First-principles data

| Crystal | Space group | Method | Result |
|---|---|---|---|
| TiMg₃₀SrO₃₂ | P4/mmm, #123 | r2SCAN+U shifted to the HSE06 gap | calculated absorption threshold measured from the band-gap energy 3.96 eV; direct optical absorption onset E_onset at 10 μm⁻¹ 6.31 eV; direct-transition absorption coefficient α(589 nm) 0.0063 per μm; ideal PCE at 0.5 μm absorber thickness (direct transitions only) 0.2 % |
| Ti₂NaN₃ | Cmcm, #63 | r2SCAN shifted to the HSE06 gap | calculated absorption threshold measured from the band-gap energy 0.00 eV; direct-transition absorption coefficient α(589 nm) 8.7 per μm; ideal PCE at 0.5 μm absorber thickness (direct transitions only) 26.2 % |